Simulation summary

triclinic C15H15NO4 (P-1); r2SCAN+rVV10; 2p orbital population per N atom (occupied states): 3.5; centroid of the occupied N 2p PDOS (E_VBM = 0): -4.21 eV
cubic Cu6GaO8Cl (Fm-3m); DFT (r2SCAN); 3p orbital population per Cl atom (occupied states): 5.7; centroid of the occupied Cl 3p PDOS (E_VBM = 0): -2.54 eV; 2p orbital population per O atom (occupied states): 5.0; centroid of the occupied O 2p PDOS (E_VBM = 0): -4.46 eV